DFT results

According to GGA-PBEsol, tetragonal Pb1 Te2 (I4/mcm) ([110]–[001] shear strain: +2.25%) has a N(E) within ~0.2 eV of E_F of 0.170 states/eV per atom, an energy relative to the unstrained structure of 1.201 meV/atom and a shear component of the stress tensor of 0.528 GPa.
According to GGA-PBEsol, orthorhombic Ge1 Mo1 V2 (Ama2) (in the unit cell of V2MoSi) has a N(E) within ~0.2 eV of E_F of 0.672 states/eV per atom.
At the TM level, TaGe2 (P6222) (at 10 GPa) (remark: doubtful: the cell isn't fully relaxed) shows a N(E) within ~0.2 eV of E_F of 0.367 states/eV per atom.
According to WC, CdNi5 (P-62m) has a N(E) within ~0.2 eV of E_F of 1.481 states/eV per atom, a DOS spin polarization near E_F of -68.91 % and a maximum atom-resolved spin moment of 0.527 Bohr magnetons.
According to N12, hexagonal Ni2 Zn3 Zr1 (P6/mmm) has a N(E) within ~0.2 eV of E_F of 0.653 states/eV per atom.
According to GGA-PBEsol, orthorhombic Cu1 Ta9 (Cmmm) (in the unit cell of V9Cu) has a N(E) within ~0.2 eV of E_F of 0.803 states/eV per atom.
According to r2SCAN+D3(BJ), Pt3SeS3Te2 (P3m1) (+2.4% biaxial strain in the (0001) plane, other dimensions held) has a N(E) within ~0.2 eV of E_F of 0.370 states/eV per atom, an energy relative to the unstrained structure of 17.20 meV/atom and a ⟨σ_∥⟩ (tension positive) of 5.305 GPa.
According to LDA, CaRhH6 (R-3m) has a N(E) within ~0.2 eV of E_F of 0.155 states/eV per atom.
According to r²SCAN, orthorhombic Au1 Si1 Sr1 (Pmma) (remark: doubtful) has a N(E) within ~0.2 eV of E_F of 0.310 states/eV per atom.
According to vdW-DF, monoclinic Co1 Mn2 Ni3 (P2/m) (remark: not the ground state) has a N(E) within ~0.2 eV of E_F of 1.211 states/eV per atom, a DOS spin polarization near E_F of 22.69 % and a maximum atom-resolved spin moment of 2.466 Bohr magnetons.
According to HISS, orthorhombic Cu4 Zn3 (Immm) (at a pressure of 7.5 GPa) has a N(E) within ~0.2 eV of E_F of 0.214 states/eV per atom.
At the AM05 level, monoclinic Nb1 Si4 Zr3 (Pm) shows a N(E) within ~0.2 eV of E_F of 0.415 states/eV per atom.
According to r²SCAN, tetragonal As1 Cu2 Ni2 P1 (P4mm) has a N(E) within ~0.2 eV of E_F of 0.627 states/eV per atom, a ħω_p (directional average) of 5.605 eV, a Drude ħω_p (ab-plane component) of 5.776 eV, a c-axis Drude plasma frequency of 5.245 eV, a direction-averaged resistivity scaling figure of merit (ρ_0λ) of 8.110 10⁻¹⁶ Ω m² and an in-plane ρ_0 × λ (⊥ c) of 7.601 10⁻¹⁶ Ω m².
According to LDA, monoclinic C1 Si7 (Pm) ((100)-plane biaxial strain: +3%, cell clamped out of plane) has a N(E) within ~0.2 eV of E_F of 0.076 states/eV per atom.
According to r²SCAN, tetragonal Al4 Fe1 Hf3 (P4/mmm) has a N(E) within ~0.2 eV of E_F of 0.544 states/eV per atom.
At the WC level, Ba4Au3 (P-1) shows a N(E) within ~0.2 eV of E_F of 0.616 states/eV per atom.
According to revTPSS, tetragonal In1 Lu2 Zr1 (P4/mmm) (in the unit cell of Sc2ZrIn) has a N(E) within ~0.2 eV of E_F of 0.908 states/eV per atom.
At the GGA-PBEsol level, orthorhombic Cd3 Cu2 Li1 Mg2 (C222) shows a N(E) within ~0.2 eV of E_F of 0.237 states/eV per atom.
According to optB86b-vdW, orthorhombic B2 Co1 Mn3 (Fmm2) has a N(E) within ~0.2 eV of E_F of 1.270 states/eV per atom, a DOS spin polarization near E_F of 45.93 % and a maximum atom-resolved spin moment of 1.582 Bohr magnetons.
According to LDA, tetragonal Al1 Mo6 Si1 (P4/mmm) (in the unit cell of Fe6AlSi) has a N(E) within ~0.2 eV of E_F of 0.680 states/eV per atom.
At the HSE level, tetragonal P2 Ru2 Y1 (I4/mmm) ([100]–[001] shear strain: +3.38%) shows a N(E) within ~0.2 eV of E_F of 0.265 states/eV per atom, an energy relative to the unstrained structure of 6.115 meV/atom and a shear component of the stress tensor of 3.742 GPa.
According to SOGGA, orthorhombic Cu1 Fe1 Ti3 (Fmmm) has a N(E) within ~0.2 eV of E_F of 1.110 states/eV per atom.
At the rev-vdW-DF2 level, Ag7P (Fm-3m) (remark: doubtful) shows a N(E) within ~0.2 eV of E_F of 0.290 states/eV per atom.
At the HISS level, La2Rh6BC (Fm-3m) (on the lattice of Sm2Rh6BC) shows a N(E) within ~0.2 eV of E_F of 0.250 states/eV per atom.
According to HISS, the (110) surface of ScZr5Zn4 (P4/mmm) (9.2 Å film) has a N(E) within ~0.2 eV of E_F of 0.664 states/eV per atom.
According to HSE, a (101) film of Hf2Ni2Ga (about 12 Å thick (on the ordered crystal's own axes), with Fe for the outermost Ni) has a N(E) within ~0.2 eV of E_F of 0.464 states/eV per atom, a DOS spin polarization near E_F of 1.43 % and a maximum atom-resolved spin moment of 2.786 Bohr magnetons.
At the r2SCAN+rVV10 level, the (100) orthorhombic Al1 Cu1 Zn2 surface (Pmmn) (6.4 Å slab) shows a N(E) within ~0.2 eV of E_F of 0.274 states/eV per atom.
At the r²SCAN level, orthorhombic In1 Te2 Y1 (Cccm) shows a N(E) within ~0.2 eV of E_F of 0.368 states/eV per atom.
According to TM, Ti2MnIr2PdAl2 (P-4m2) (+0.8% biaxial strain in the (001) plane) has a N(E) within ~0.2 eV of E_F of 0.336 states/eV per atom.
At the GGA-PBEsol level, TiCo2IrSi5 (P3m1) (+1% biaxial strain in the (0001) plane) shows a N(E) within ~0.2 eV of E_F of 0.532 states/eV per atom, an energy relative to the unstrained structure of 1.948 meV/atom and a ⟨σ_∥⟩ (tension positive) of 2.300 GPa.
According to HSE, Pt2Mo-type VNi2 (Immm) (+3% [001] uniaxial strain, lateral dimensions fixed) has a N(E) within ~0.2 eV of E_F of 0.594 states/eV per atom, an average v_F of 5.051 10⁵ m/s, an energy relative to the unstrained structure of 10.93 meV/atom and an axial stress under uniaxial loading (tensile positive) of 10.22 GPa.
At the LDA level, tetragonal Cu1 Pd2 Zn5 (I4/mmm) shows a N(E) within ~0.2 eV of E_F of 0.318 states/eV per atom.